First-principles data

Crystal	Space group	System	Functional	Remark	Result
cesium lead lanthanum oxide (CsPbLaO3)	P21/m	-	r²SCAN+rVV10	-	V/N 20.9 A^3/atom
BaSr2ZrO5	Immm	electrons	r²SCAN+SOC	-	Seebeck coefficient S at T = 600 K and doping concentration 1e+18 cm⁻³ -631 μV K⁻¹; Seebeck coefficient S at T = 600 K and doping concentration 1e+19 cm⁻³ -433 μV K⁻¹; Seebeck coefficient S at T = 600 K and doping concentration 1e+20 cm⁻³ -242 μV K⁻¹; Seebeck coefficient S at T = 600 K and doping concentration 1e+21 cm⁻³ -88 μV K⁻¹
γ-triphosphorus pentanitride	Imm2	temperature: 300 K	r2SCAN meta-GGA	-	intragrain lattice thermal conductivity along a for a grain size of 100 nm 96 W/(m·K); intragrain lattice thermal conductivity along b for a grain size of 100 nm 16 W/(m·K); intragranular κ_lat along the c axis (grain size 100 nm) 14 W/(m·K)
Au5Bi4 intermetallic	I4/mmm	-	r2SCAN meta-GGA	-	free-carrier plasma energy without interband screening 5.10 eV; minimum unscreened ħω_p over polarizations 4.56 eV; lowest-energy plasmon 11.23 eV; −ε_1/ε_2 at 633 nm 0.36; solar absorptance of an opaque sample 32 %; visible light transmittance of a 10 nm film 16 %
CrTiN	P4/nmm	-	r2SCAN meta-GGA	-	bulk modulus K 189 GPa
m-zirconium dioxide	-	arsenic replacing zirconium, under the most favorable growth conditions for the defect	r²SCAN with HSE06 band edges	-	E_form (E_F at midgap) 1.09 eV
LiSiSe2	P-1	-	r2SCAN meta-GGA	-	ΔE_f -0.83 eV/atom
ordered Sn0.5Ge0.5F3	C2/c	-	r2SCAN meta-GGA	-	energy above hull (E_hull) 0.0 meV atom⁻¹; cohesive energy (E_coh) 4.14 eV/atom; mass per unit volume 4.61 g/cm³; formation energy with SOC -2.578 eV/atom
barium palladium aluminum silicide (BaPdAlSi2)	I-4m2	(100) facet, t_film = 4.3 Å	r2SCAN meta-GGA	-	density of electronic states g(E) within roughly 0.2 eV on either side of the Fermi level 0.286 states/eV per atom
Sc2OsZn intermetallic	Fm-3m	-	r2SCAN meta-GGA	-	ΔE_f -0.48 eV/atom
Rb2RuO4	Pnma	-	r2SCAN meta-GGA	elastically unstable	mass per unit volume 4.01 g/cm³
YRh3 intermetallic	P63/mmc	(11-22) facet	r²SCAN+rVV10	-	WF 4.11 eV